Ca₃YB₈O₁₅N (P6₃, No. 173)
functional: DFT (r2SCAN)
unit-cell volume (56 atoms): 501.2 Å³

NbWS₄ (P3̄m1, No. 164)
functional: PBE+D3(BJ)
unit-cell volume: 216.0 Å³
number of formula units Z: 2

Ba₂SiSe₄ (P2₁/m, No. 11)
functional: r2SCAN+rVV10
conventional cell volume: 419.9 Å³
number of atoms in the cell: 14

Rb₃ReO₅ (P2₁/c, No. 14)
functional: DFT (r2SCAN)
volume of the conventional unit cell: 794.5 Å³
number of formula units Z: 4
volume per atom: 22.07 Å³

As₃BN₄ (P4̄3m, No. 215)
functional: DFT (PBEsol)
cell volume V (Z = 1): 93.38 Å³

Ba₃Sc₂HfO₉ (P3̄m1, No. 164)
functional: DFT (r2SCAN)
cell volume V (Z = 1): 219.3 Å³
volume per atom: 14.62 Å³

ZnMnRuO₆ (P4₂nm, No. 102)
functional: r2SCAN+U
conventional cell volume (18 atoms): 181.8 Å³

monoclinic double perovskite Sr₂ScNbO₆
functional: hybrid DFT (HSE06)
unit cell volume: 260.2 Å³
number of formula units Z: 2
volume per atom: 13.01 Å³

hafnium disilicide (HfSi₂) (P6₂22, No. 180)
functional: r2SCAN+rVV10
volume of the unit cell: 143.1 Å³
number of atoms in the cell: 9
volume per atom: 15.90 Å³

In₅PAs₄ (Cm, No. 8)
functional: PET-OMat-S+D3(BJ) (machine-learned potential)
unit cell volume: 559.1 Å³
number of formula units Z: 2

RbKCaO₂ (I4mm, No. 107)
functional: DFT (r2SCAN)
volume of the conventional unit cell (Z = 2): 249.0 Å³

Sr2Mg6Al (C2/m)
functional: DFT (r2SCAN)
volume of the unit cell: 500.0 Å³
number of atoms in the cell: 18

Ta₂Se₃ (P2₁/m, No. 11)
functional: DFT (r2SCAN)
unit-cell volume: 203.4 Å³
number of atoms in the cell: 10
volume per atom: 20.34 Å³

Fe₁₄AlSn (Cmmm, No. 65)
functional: DFT (PBEsol)
unit cell volume: 370.4 Å³
number of formula units Z: 2

Ga₄NP₂As (Pmm2, No. 25)
functional: DFT (PBEsol)
unit cell volume: 145.3 Å³
number of formula units Z: 1

Na₂CdGeO₄ (I4̄, No. 82)
functional: MACE-MPA-0 (machine-learned potential)
unit cell volume (Z = 2): 242.9 Å³

Ti2CrSi6 (C222)
functional: DFT (PBE)
volume of the unit cell: 241.3 Å³
number of atoms in the cell: 18

Mg₂AsF (Pmmn, No. 59)
functional: DFT (r2SCAN)
cell volume (Z = 2): 132.6 Å³

antimony(III,V) oxide (SbO₂) (P4₂/mnm, No. 136)
functional: SevenNet-l3i5 (machine-learned potential)
volume of the conventional unit cell (6 atoms): 83.52 Å³

V₅Al₃ (I4/mmm, No. 139)
functional: DFT (r2SCAN)
cell volume V: 222.5 Å³
number of atoms in the cell: 16
volume per atom: 13.91 Å³

SnHg₂ZnS₄ (I4̄2m, No. 121)
functional: DFT (PBEsol)
cell volume V (Z = 2): 402.0 Å³

NaLiSeS (P3m1)
functional: revPBE
unit cell volume: 181.9 Å³
number of formula units Z: 2
volume per atom: 22.74 Å³

Zn₃BeSe₄ (P4̄3m, No. 215)
functional: DFT (r2SCAN)
conventional cell volume: 170.1 Å³
number of atoms in the cell: 8

α-Ga₄GeO₈
functional: DFT (r2SCAN)
volume of the conventional unit cell (26 atoms): 282.1 Å³